With r2SCAN+rVV10 shifted to the HSE06 gap, we obtain for C12H13ClO4 (P-1) a refractive index at 589 nm (at 34° from c) of 1.62, a refractive index at 589 nm (at 31° from a) of 1.84 and a refractive index at 589 nm (at 16° from b) of 1.99.
Calculations on the La-Ir-Al compound LaIr2Al3 (Cmcm) with r2SCAN meta-GGA yield a field gradient Vzz (La) of -13.0 ×10²¹ V/m², a field gradient's asymmetry (La) of 0.32, a quadrupole coupling size (La) of 64.6 MHz and a highest NQR line (La) of 13.7 MHz.
With r2SCAN meta-GGA, we obtain for TlY(CO3)2 (C2/c) an electron effective mass of 1.80 m_e.
Calculations on CuNbO3F (P-1) with r2SCAN and HSE06 yield an electronic permittivity of 3.93, an ionic permittivity of 8.31, a refractive index of 1.98, a birefringence of 0.211, a reflectance below the gap of 0.108 and an electronic polarisability of 8.84 Å³ per formula unit.
Calculations on ordered Sr0.8Ca0.2F2 (I4/m) with r2SCAN meta-GGA yield an elastic constant (C16) of 4.8 GPa.
Calculations on manganese platinum arsenide (Mn3PtAs2) (I-42d) with r2SCAN meta-GGA yield a formation energy of -0.40 eV/atom.
Calculations on Ba3HfZrTiO9 (P3m1) (ε_biax = -1% in the (0001) plane) with r2SCAN meta-GGA (remark: without LO-TO splitting) yield a highest zone-center phonon of 805 cm-1.
Calculations on substitutional As on the Se site in α-germanium selenide (in the growth regime where the defect forms most readily) with r2SCAN+rVV10 with HSE06 band edges yield a formation energy with Fermi level in mid gap of 0.61 eV.
With HSE06 hybrid DFT, we obtain for scandium hafnium nitride (Sc3HfN4) (Cmmm) (under uniaxial strain of -2% in the [001] direction) a computed band gap of 0.00 eV.
Calculations on the Hf-Mo-Co compound HfMoCo4 (F-43m) with r2SCAN+rVV10 (remark: doubtful: a missing or small moment may come from starting with too little spin, or none) yield a formation energy of 0.05 eV/atom.
With r2SCAN meta-GGA, we obtain for Sm2Ta2O7Cl2 (C2/m) a formation energy of -3.29 eV/atom.
Calculations on antifluorite magnesium germanide with r2SCAN meta-GGA yield a Debye mean of the sound speeds of 4.38 km/s, a highest sound speed in any direction of 6.31 km/s, a lowest sound speed in any direction of 3.94 km/s, an acoustic impedance of a polycrystal of 19.5 MRayl and a least lattice thermal conductivity at 300 K by Cahill's model of 0.90 W/(m K).